1. LaLuAl2O6 (space group P4/mmm): vdW-DF2 CBM effective mass 0.68 m0
2. Rb3La3USe8 (space group R-3m): r²SCAN+rVV10 CBM effective mass 20.00 m0
3. CaLaON (space group P4/mmm): r2SCAN meta-GGA CBM effective mass 0.40 m0
4. NiCl2 (space group P63mc), 2D sheet, 3L: TASK (remark: doubtful) CBM effective mass 1.60 m0
5. RbTbTe4 (space group P4/nbm): r²SCAN+rVV10 CBM effective mass 0.59 m0
6. CsK2TaO4 (space group I-42m): r2SCAN meta-GGA CBM effective mass 0.54 m0
7. Cs2Te4O9 (space group I-42d): r2SCAN meta-GGA CBM effective mass 1.10 m0
8. Cu2HgSnSe2S2 (space group C2): HSE06 with spin–orbit coupling CBM effective mass 0.09 m0
9. GaAl3Sb2As2 (space group Pmm2): WC CBM effective mass 0.08 m0
10. NaAg3HfTe4 (space group P-43m): AM05 CBM effective mass 0.54 m0
11. K2AlGaSe4 (space group I-4): LAK CBM effective mass 0.32 m0
12. Ca4SnGeS6 (space group C2/m): revTPSS (remark: doubtful) CBM effective mass 0.20 m0
13. CsGeO6Br (space group P312): DFT-LDA CBM effective mass 0.67 m0
14. Rb2UIBr5 (space group Cm): r²SCAN+U CBM effective mass 9.70 m0
15. Ag2TcBr6 (space group R-3): r²SCAN+rVV10 CBM effective mass 2.80 m0
16. Eu2AtBr3 (space group P63mc): r²SCAN+rVV10 CBM effective mass 0.70 m0